First-principles data

* C5H10N7NaO2 in P-1, no. 2: r²SCAN+rVV10 elastic stiffness C24 -7.6 GPa, elastic stiffness C25 -0.7 GPa, elastic stiffness C26 -4.2 GPa, elastic stiffness C34 -11.2 GPa, elastic stiffness C35 -0.2 GPa, elastic stiffness C36 -0.4 GPa
* CoNiGa2 in P4/mmm: DFT-r2SCAN elastic stiffness C11 297 GPa, elastic stiffness C12 81.0 GPa, elastic stiffness C13 148 GPa, elastic stiffness C33 227 GPa, elastic stiffness C44 108 GPa, elastic stiffness C66 54.7 GPa
* LiNiO2 in C2/m, no. 12: r²SCAN+U elastic stiffness C46 -6.0 GPa
* FeNi2Pd6 in Fmmm: DFT-r2SCAN elastic stiffness C11 249 GPa, elastic stiffness C12 159 GPa, elastic stiffness C13 141 GPa, elastic stiffness C22 238 GPa, elastic stiffness C23 160 GPa, elastic stiffness C33 249 GPa
* Cl3GaHg in P21, no. 4: r²SCAN+rVV10 elastic stiffness C46 -4.0 GPa
* AuCuSe3Te in P21/m, no. 11: DFT-r2SCAN elastic stiffness C44 23.4 GPa, elastic stiffness C55 21.5 GPa, elastic stiffness C66 24.7 GPa, elastic stiffness C15 1.6 GPa, elastic stiffness C25 5.3 GPa, elastic stiffness C35 11.9 GPa
* Cu3Ni2O6Rh in C2/m, no. 12: r²SCAN+U elastic stiffness C46 -1.8 GPa
* In4Sr3 in Immm, no. 71: DFT-r2SCAN elastic stiffness C11 29.6 GPa, elastic stiffness C12 20.7 GPa, elastic stiffness C13 19.9 GPa, elastic stiffness C22 81.6 GPa, elastic stiffness C23 17.1 GPa, elastic stiffness C33 72.9 GPa
* LaLu3S6 in P21/m: DFT-r2SCAN elastic stiffness C46 -2.2 GPa
* In2Sn2Sr in R-3m, no. 166: DFT-r2SCAN elastic stiffness C11 62.7 GPa, elastic stiffness C12 45.0 GPa, elastic stiffness C13 15.2 GPa, elastic stiffness C33 52.3 GPa, elastic stiffness C44 11.3 GPa, elastic stiffness C14 1.0 GPa
* Cl5NaSn2 in Pnnm, no. 58: r²SCAN+rVV10 elastic stiffness C11 24.7 GPa, elastic stiffness C12 13.4 GPa, elastic stiffness C13 9.0 GPa, elastic stiffness C22 27.5 GPa, elastic stiffness C23 16.8 GPa, elastic stiffness C33 34.0 GPa
* B2IrLa2N2Ni in P-4m2, no. 115: DFT-r2SCAN elastic stiffness C11 270 GPa, elastic stiffness C12 135 GPa, elastic stiffness C13 128 GPa, elastic stiffness C33 290 GPa, elastic stiffness C44 78.5 GPa, elastic stiffness C66 130 GPa